First-principles data

[DFT-r2SCAN] monoclinic Co₂Fe₈Ge (#12): net magnetic moment per f.u. = 24.94 μ_B